crystal & symmetry & case & theory & calculated band gap by G0W0 [eV] \\
\hline
AlOI & Pca21 & gap: G0W0, wavelength: 230, thickness: 500 & derived from G0W0 from r2SCAN & 4.25 \\
LaSbO3 & I4mm & - & derived from G0W0 from r2SCAN & 3.28 \\
MgSnI4 & P-31m & - & G0W0 from r2SCAN & 3.49 \\
SnCl2F2 & I4/mmm & - & G0W0 from r2SCAN & 5.87 \\